Formula & Space group & System & Theory & Remark & Defect formation energy at mid-gap [eV] \\
\hline
Hf3O3N2 & Cmcm & interstitial Hf, in the growth that favours it most & r2SCAN with HSE06 band edges & further charges may be stable & 1.76 \\